{"formula": "monoclinic Ag2ZnP2S6", "sg": "C2/c", "xc": "r²SCAN+rVV10", "hole density of states mass [m_e]": 1.8, "effective density of valence states at 300 K [per cm³]": 5.8e+19, "distance to the next valence band [eV]": 0.00}
{"formula": "monoclinic Pt2TiS6", "sg": "C2/m", "xc": "r²SCAN+rVV10", "hole density of states mass [m_e]": 2.4, "effective density of valence states at 300 K [per cm³]": 9.2e+19, "distance to the next valence band [eV]": 0.09}